First-principles data

Task: estimate the r²SCAN with HSE06 band edges result for Li substituting for Zn in Ruddlesden-Popper K₃Zn₂F₇ (remark: further charges may be stable).
Answer: zero-phonon line (ZPL) for electron capture at q = 0 4.99 eV, E_rel (e⁻ capture at q = 0) 1.56 eV, average vibrational quantum for electron capture by a centre of charge 0 62 meV, lower limit of the Huang-Rhys parameter for electron capture at q = 0 25.2, classical barrier for electron capture by multiphonon emission at a center of charge 0 1.88 eV and emission maximum assuming radiative electron capture by a center of charge 0 3.42 eV

Q: What does HSE give for Hg₂SiSF₆ (Fd-3m)?
A: The calculated band-gap energy is 3.94 eV.

Q: What does r²SCAN+rVV10 give for amorphous Ge₃₈As₃₁Se₃₁ (remark: a learned potential made the glass)?
A: The density is 4.78 g/cm3.

Q: What does r²SCAN give for MgIrIn₂ (Cmcm)?
A: The free-carrier plasma energy without interband screening is 4.82 eV, the lowest unscreened intraband plasma energy over electric-field directions is 2.93 eV, the lowest plasmon energy is 13.16 eV, the plasmonic FOM (−Re ε/Im ε) at 633 nm is 0.20, the solar-weighted absorptance of an optically thick sample is 39 % and the visible light transmittance of a 10 nm film is 31 %.